First-principles data

## 85.2In2O3-14.8MgO glass (mol%)
r2SCAN+rVV10 results
remark: a learned potential made the glass
electronic dielectric constant: 4.49
ε(0): 17.1

## La2Mg2In3 [Cmcm]
r2SCAN results
elastic stiffness C44: 36.7 GPa
elastic stiffness C55: 50.3 GPa
elastic stiffness C66: 37.1 GPa

## InTiIr2 [P4/mmm]
r2SCAN results
remark: metallic, and in good metals electrons carry most of the heat
bulk/shear modulus ratio: 2.53
longitudinal wave speed cL: 4.70 km/s
transverse speed of sound: 2.39 km/s
mean sound velocity vm: 2.68 km/s
Debye temperature θD: 317 K
κ_min: 0.83 W m-1 K-1

## PdCoCuO4 [Imma], evaluated at temperature T = 600 K
r2SCAN+U results
frequency ω at which the normalized cumulative κL of 100 nm grains reaches 50%: 88 1/cm
frequency ω at which the normalized cumulative κL of 100 nm grains reaches 90%: 308 1/cm

## chalcopyrite AgAlSe2 [I-42d], Sc substituting for Al, 1 in 10
r2SCAN0 results
calculated largest eigenvalue gap in the neighborhood of the Fermi level: 3.460 eV
calculated highest occupied to lowest unoccupied eigenvalue gap: 3.460 eV
experimental value: undoped AgAlSe2 (chalcopyrite, I-42d): band gap 2.55 eV

## Al3CoY [Pnma]
r2SCAN results
minimum Co–Al interatomic distance: 2.33 Å
minimum Y–Co interatomic distance: 3.01 Å

## FeSbTe [P21/c], 57Fe Mössbauer spectrum
r2SCAN results
isomer shift (IS) at the Fe site relative to α-Fe: 0.43 mm/s
quadrupole splitting (QS) at the Fe site: 0.70 mm/s
principal EFG component Vzz at the Fe site: 3.98 ×10²¹ V/m²
EFG asymmetry (Fe): 0.56

## Hf2RhN2 [I4/mmm]
r2SCAN results
temperature coefficient of resistivity at 300 K: 0.40 % per K
resistivity ρ at T = 77 K: 2.3 micro-ohm cm
8 nm wire resistivity at 300 K along the best of three axes: 18 micro-ohm cm
electronic mean free path λ at T = 300 K weighted by contribution to the current: 8.8 nm
Drude lifetime τD at T = 300 K: 11 fs
Wiedemann–Franz electronic thermal conductivity at 300 K: 45 W m-1 K-1

## MoPO4 [Cmcm]
r2SCAN+U results
average vibrational frequency of the molybdenum atoms: 221 1/cm
average vibrational frequency of the phosphorus atoms: 647 1/cm
average vibrational frequency of the oxygen atoms: 531 1/cm

## Cd3YbO4 [Cmmm]
r2SCAN results
formation energy from the elements: -1.79 eV atom⁻¹

## ZnAgCaF6 [P42nm]
r2SCAN results
formation energy from the elements: -2.65 eV atom⁻¹

## Cu2VO7P [Cm]
r2SCAN and HSE06 results
remark: signs depend on the cell's orientation
piezoelectric polarisation per unit strain, e31: 0.40 C/m²
piezoelectric polarisation per unit strain, e32: 0.33 C/m²
piezoelectric polarisation per unit strain, e33: 0.53 C/m²
piezoelectric polarisation per unit strain, e35: 0.23 C/m²